formula	space group	system	method	remark	defect formation enthalpy with the Fermi energy at midgap [eV]
CdCN$_2$	R$\bar{3}$m, No. 166	In incorporated on the Cd sublattice (In$_{Cd}$), equilibrated with the crystal's decomposition phases	r²SCAN with HSE06 band edges	-	0.07
HgGa4As4Se	R3m	O on As's site, site 3a at 0 0 0.05, in the growth that favours it most	r²SCAN+rVV10 with HSE06 band edges	-	2.20
Zn$_5$Te$_4$S	Imm2, No. 44	Te antisite on the S site (Te$_{S}$), in the growth limit that most favours this defect	r²SCAN+rVV10 with HSE06 band edges	Its formation energy is below zero at every Fermi level, so either the crystal takes up this defect in bulk, or a competing phase that would limit it isn't listed	-0.24
orthorhombic perovskite YGaO$_3$	-	Ga antisite on the Y site (Ga$_{Y}$), in the growth limit that most favours this defect	r²SCAN with HSE06 band edges	further charges may be stable	1.56
ZnSeO3	Pnma	Mg on Zn's site, in the growth that favours it most	r²SCAN with HSE06 band edges	-	0.11
ScI$_3$	R$\bar{3}$, No. 148	Sc interstitial (Sc$_{i}$), in the growth limit that most favours this defect	r²SCAN+rVV10 with HSE06 band edges	further charges may be stable	-1.14
hexagonal GaTe	P6$_3$/mmc, No. 194	F incorporated on the Te sublattice (F$_{Te}$), in the growth limit that most favours this defect	r²SCAN+rVV10 with HSE06 band edges	-	1.58
Ag$_2$Ti$_4$O$_9$	C2/m, No. 12	Ti interstitial (Ti$_{i}$), equilibrated with the crystal's decomposition phases	r²SCAN with HSE06 band edges	further charges may be stable	5.53
CuGaTeS	Cc, No. 9	missing S atom (v$_{S}$), in the growth limit that most favours this defect	r²SCAN with HSE06 band edges	-	1.70
K$_3$ErSi$_3$O$_8$(OH)$_2$	Pnma, No. 62	Mg incorporated on the Er sublattice (Mg$_{Er}$), in the growth limit that most favours this defect	r²SCAN with HSE06 band edges	further charges may be stable	-0.05
Mg2GeO4	Fd-3m	interstitial H, in the growth that favours it most	r²SCAN with HSE06 band edges	-	1.09
GeTe<sub>4</sub>Y<sub>4</sub>	C2/m, no. 12	substitutional manganese on the yttrium site, site 4i at 0.41 0 0.09, in the growth that favours it most	r²SCAN+rVV10 with HSE06 band edges	-	1.44